DFT results

Calculations on Y2Os2I (space group P-6m2) with r2SCAN+rVV10 yield a ρ of 8.65 g cm⁻³, a signed distance to the hull of all other phases (positive above) of 89 meV atom⁻¹, a cohesive energy of the solid of 6.06 eV atom⁻¹ and a DOS at E_F of 1.02 per eV per atom.
With r2SCAN+U, we obtain for FeHf(PO4)2 (space group C2/m) a maximum magnetic moment on an individual atom of 3.39 μB, a magnetisation μ_0M of 0.32 T and an energy of the lowest non-ferromagnetic order relative to the ferromagnetic state of 0.0 meV per magnetic atom.
Calculations on Zr3Zn (space group P4/mmm) (no spin) with r²SCAN yield a formation energy of -0.13 eV atom⁻¹.
Calculations on a sheet of MoTe2 (two layers, turned 180°, Te over Mo) with HSE06@PBE yield a calculated minimum direct band gap of 1.577 eV.
Calculations on Li3OF (space group #63) with r²SCAN yield a total magnetic moment per atom of 0.00 μ_B/atom.
Calculations on C14 Laves phase KPb2 with r²SCAN yield a rigidity modulus of 11 GPa and an E-modulus of 28 GPa.
With r²SCAN, we obtain for a substitutional Pt impurity at the Ni site in CaNiZnP2 (space group #119) (sublattice concentration 1/5) (remark: doubtful: it includes the strain energy of another functional's geometry) a ΔE_sub of -0.21 eV.
With GGA-PBEsol, we obtain for ordered Zn0.25Hg0.75Te (space group #215) (remark: doubtful) an average linear thermal expansion coefficient at 300 K of 6.274 ppm/K.